{"formula": "manganese selenate", "sg": "Cmcm", "xc": "rev-vdW-DF2", "conventional cell volume (Z = 4) [Å³]": 314.2, "volume per atom [Å³]": 13.09}
{"formula": "Ca₃Zn₃Ga", "sg": "C2/m", "xc": "DFT-r2SCAN", "cell volume V [Å³]": 668.6, "number of atoms in the cell": 28, "volume per atom [Å³]": 23.88}